Hf₂NbC₃ (space group P-3m1, trigonal)
functional: r2SCAN
Hf 5d PDOS per atom integrated over occupied states: 2.8
Nb 4d PDOS per atom integrated over occupied states: 3.8
C 2p PDOS per atom integrated over occupied states: 3.3
carbon 2p band centre (filled states only, Fermi level at zero): -3.61 eV

Cs₄La₃AcTe₈ (space group R-3m, rhombohedral)
functional: r2SCAN+rVV10
Cs 5p PDOS per atom integrated over occupied states: 6.0
normalized first moment of the occupied Cs 5p projected density of states about the VBM: -8.18 eV
La 5d PDOS per atom integrated over occupied states: 1.8
La 4f PDOS per atom integrated over occupied states: 0.2
normalized first moment of the occupied La 4f projected density of states about the VBM: -0.61 eV
Ac 6d PDOS per atom integrated over occupied states: 1.9

ordered Na₀.₅Li₀.₅PuBr₄ (space group P2/m, monoclinic)
functional: r2SCAN+U
Pu 6d PDOS per atom integrated over occupied states: 1.8
Pu 5f PDOS per atom integrated over occupied states: 5.3
normalized first moment of the occupied Pu 5f projected density of states about the VBM: -0.60 eV
Br 4p PDOS per atom integrated over occupied states: 5.4
normalized first moment of the occupied Br 4p projected density of states about the VBM: -1.95 eV

Sb(SH)S (space group Pnma)
functional: r2SCAN+rVV10
Sb 5s PDOS per atom integrated over occupied states: 1.9
normalized first moment of the occupied Sb 5s projected density of states about the VBM: -7.81 eV
Sb 5p PDOS per atom integrated over occupied states: 2.3
H 1s PDOS per atom integrated over occupied states: 0.5
normalized first moment of the occupied H 1s projected density of states about the VBM: -5.29 eV
S 3p PDOS per atom integrated over occupied states: 4.6

UCo4Sn (space group F-43m)
functional: r2SCAN
U 6d PDOS per atom integrated over occupied states: 3.5
uranium 6d band centre (filled states only, Fermi level at zero): -3.32 eV
U 5f PDOS per atom integrated over occupied states: 2.9
uranium 5f band centre (filled states only, Fermi level at zero): -0.89 eV
Co 3d PDOS per atom integrated over occupied states: 7.7
cobalt 3d band centre (filled states only, Fermi level at zero): -2.37 eV

C₁₅H₁₃Cl₂NOS (space group P-1, triclinic)
functional: r2SCAN+rVV10
C 2p PDOS per atom integrated over occupied states: 2.8
normalized first moment of the occupied C 2p projected density of states about the VBM: -5.55 eV
H 1s PDOS per atom integrated over occupied states: 0.7
normalized first moment of the occupied H 1s projected density of states about the VBM: -6.25 eV
O 2p PDOS per atom integrated over occupied states: 4.6
normalized first moment of the occupied O 2p projected density of states about the VBM: -3.48 eV

BaHfWN4 (space group P21/m)
functional: r2SCAN
N 2p PDOS per atom integrated over occupied states: 4.2
normalized first moment of the occupied N 2p projected density of states about the VBM: -2.38 eV

FeNiSn₄ (space group P4/mcc, tetragonal)
functional: r2SCAN
Fe 3d PDOS per atom integrated over occupied states: 6.9
iron 3d band centre (filled states only, Fermi level at zero): -2.54 eV
Ni 3d PDOS per atom integrated over occupied states: 8.9
nickel 3d band centre (filled states only, Fermi level at zero): -2.12 eV
Sn 5s PDOS per atom integrated over occupied states: 1.5
tin 5s band centre (filled states only, Fermi level at zero): -7.30 eV

Zr₃AuAl₃ (space group Cmcm, orthorhombic)
functional: r2SCAN
Zr 4d PDOS per atom integrated over occupied states: 3.1
zirconium 4d band centre (filled states only, Fermi level at zero): -1.38 eV
Au 5d PDOS per atom integrated over occupied states: 9.5
gold 5d band centre (filled states only, Fermi level at zero): -5.61 eV
Al 3p PDOS per atom integrated over occupied states: 2.4
aluminum 3p band centre (filled states only, Fermi level at zero): -2.61 eV

La2SnO5 (space group Pbam)
functional: r2SCAN
Sn 5p PDOS per atom integrated over occupied states: 0.9
normalized first moment of the occupied Sn 5p projected density of states about the VBM: -3.65 eV
O 2p PDOS per atom integrated over occupied states: 4.9
normalized first moment of the occupied O 2p projected density of states about the VBM: -2.00 eV

Ca₂ScNpN₄ (space group P2/m, monoclinic)
functional: r2SCAN
Sc 3d PDOS per atom integrated over occupied states: 1.3
normalized first moment of the occupied Sc 3d projected density of states about the VBM: -3.09 eV
Np 6d PDOS per atom integrated over occupied states: 1.9
normalized first moment of the occupied Np 6d projected density of states about the VBM: -3.73 eV
Np 5f PDOS per atom integrated over occupied states: 3.8
normalized first moment of the occupied Np 5f projected density of states about the VBM: -1.67 eV

C₁₅H₁₆N₂O₅S (space group P-1, triclinic)
functional: r2SCAN+rVV10
N 2p PDOS per atom integrated over occupied states: 3.4
normalized first moment of the occupied N 2p projected density of states about the VBM: -5.07 eV
S 3p PDOS per atom integrated over occupied states: 3.7
normalized first moment of the occupied S 3p projected density of states about the VBM: -3.80 eV